First-principles data

largely disordered AlIr in contact with a-ZrO₂, interfacial oxygen 2 nm⁻² was studied in r²SCAN (remark: a learned potential made the glass), where its Φm of the separated electrode equals 4.887 eV and its work per unit area to separate the interface without relaxation equals 4.222 J m⁻².

Within r²SCAN, Hf₃Sn in contact with a-Al₂O₃ (remark: a learned potential made the glass) is found to have a Φm of the separated electrode of 3.765 eV and a work per unit area to separate the interface without relaxation of 2.042 J m⁻².

Within r²SCAN, crystalline MoVN₂ in contact with a-ZrO₂, interfacial oxygen 2 nm⁻² (remark: a learned potential made the glass) is found to have a Φm of the separated electrode of 4.811 eV and a work per unit area to separate the interface without relaxation of 3.048 J m⁻².

Within r²SCAN, TaSi₃ in contact with a-HfO₂ (remark: a learned potential made the glass) is found to have a Φm of the separated electrode of 4.57 eV and a work per unit area to separate the interface without relaxation of 1.81 J m⁻².

crystalline HfC in contact with a-ZrO₂, interfacial oxygen 2 nm⁻² was studied in r²SCAN (remark: a learned potential made the glass), where its Φm of the separated electrode equals 5.421 eV and its work per unit area to separate the interface without relaxation equals 3.584 J m⁻².

Zn₃Ag in contact with a-HfO₂ was studied in r²SCAN (remark: a learned potential made the glass), where its Φm of the separated electrode equals 4.17 eV and its work per unit area to separate the interface without relaxation equals 0.779 J m⁻².

Ba3Tl on amorphous ZrO2 was studied in r²SCAN (remark: a learned potential made the glass), where its Φm of the separated electrode equals 2.344 eV.

Within r²SCAN, crystalline Mo₃HfN₄ in contact with a-ZrO₂ (remark: a learned potential made the glass) is found to have a Φm of the separated electrode of 3.291 eV and a work per unit area to separate the interface without relaxation of 2.541 J m⁻².

Within r²SCAN, largely disordered CdHf in contact with a-HfO₂, interfacial oxygen 7 nm⁻² (remark: a learned potential made the glass) is found to have a Φm of the separated electrode of 4.470 eV.

Within r²SCAN, largely disordered AuZr in contact with a-Al₂O₃, interfacial oxygen 7 nm⁻² (remark: a learned potential made the glass) is found to have a Φm of the separated electrode of 4.420 eV.

Within r²SCAN, Bi₃Nb in contact with a-Al₂O₃ (remark: a learned potential made the glass) is found to have a Φm of the separated electrode of 4.07 eV and a work per unit area to separate the interface without relaxation of 0.167 J m⁻².

crystalline Ni3Pt on amorphous ZrO2 with 7 O/nm² between them was studied in r²SCAN (remark: a learned potential made the glass), where its Φm of the separated electrode equals 6.133 eV and its work per unit area to separate the interface without relaxation equals 2.303 J m⁻².

Within r²SCAN, Ru₃Mo in contact with a-ZrO₂ (remark: a learned potential made the glass) is found to have a Φm of the separated electrode of 4.357 eV and a work per unit area to separate the interface without relaxation of 2.471 J m⁻².

Within r²SCAN, Pb₃Ta in contact with a-HfO₂ (remark: a learned potential made the glass) is found to have a Φm of the separated electrode of 3.871 eV and a work per unit area to separate the interface without relaxation of 0.354 J m⁻².

Within r²SCAN, Ti₃Hf in contact with a-ZrO₂ (remark: a learned potential made the glass) is found to have a Φm of the separated electrode of 3.59 eV and a work per unit area to separate the interface without relaxation of 4.57 J m⁻².

Within r²SCAN, crystalline W₃Zr in contact with a-Al₂O₃, interfacial oxygen 2 nm⁻² (remark: a learned potential made the glass) is found to have a Φm of the separated electrode of 4.452 eV and a work per unit area to separate the interface without relaxation of 3.187 J m⁻².

IrSn in contact with a-HfO₂ was studied in r²SCAN (remark: a learned potential made the glass), where its Φm of the separated electrode equals 4.422 eV and its work per unit area to separate the interface without relaxation equals 0.508 J m⁻².

BaY on amorphous HfO2 was studied in r²SCAN (remark: a learned potential made the glass), where its Φm of the separated electrode equals 2.50 eV.